Simulation summary

r2SCAN gives strontium hydride chloride (P4/nmm) (calculated at 300 K) an ω at 50% κph accumulation (100 nm grains) of 90 cm-1 and an ω at 90% κph accumulation (100 nm grains) of 147 cm-1. optPBE-vdW gives Au incorporated on the Pt sublattice (Au_Pt) in Pt₂Ag (I4/mmm) (1 in every 18 substituted) a N(E) within ~0.4 eV of EF of 1.044 states/eV per atom. r²SCAN+U+rVV10 predicts that Cs₂NaVBr₆ (Fm3̄m) has a heat of formation of -1.65 eV atom⁻¹. r²SCAN+rVV10 predicts that Nb₂RhTe₆ (C2/m) has a Rh 4d PDOS at EF (states/eV/Rh atom) of 0.35, a Nb 4d PDOS at EF (states/eV/Nb atom) of 0.81, a Te 5s PDOS at EF (states/eV/Te atom) of 0.015 and a Te 5p PDOS at EF (states/eV/Te atom) of 0.33.